Simulation summary

Co<sub>12</sub>Pt<sub>17</sub> (I-43m)
functional: r2SCAN
cell volume V: 796.3 Å³
number of formula units Z: 2

Cs<sub>2</sub>CaSiTe<sub>4</sub> (I-42m)
functional: r2SCAN+rVV10
cell volume: 629.1 Å³
number of atoms in the cell: 16

Fe<sub>5</sub>Pt<sub>3</sub> (Im-3m)
functional: PBE
cell volume V (Z = 2): 221.0 Å³
volume per atom: 13.81 Å³

LaAcGa<sub>2</sub>O<sub>6</sub> (Imm2)
functional: r2SCAN
unit cell volume (Z = 2): 241.4 Å³

LaMgSn (I4/mmm)
functional: r2SCAN
unit cell volume (Z = 4): 347.9 Å³

TiSi<sub>3</sub>O<sub>8</sub> (P3m1)
functional: r2SCAN
unit cell volume: 223.2 Å³
number of formula units Z: 1

Ge2ZrTiO6 (Pmm2)
functional: LDA
conventional cell volume: 126.2 Å³
number of formula units Z: 1
volume per atom: 12.62 Å³

YSc<sub>4</sub>Pd<sub>5</sub> (P4/mmm)
functional: r2SCAN
cell volume V: 185.4 Å³
number of atoms in the cell: 10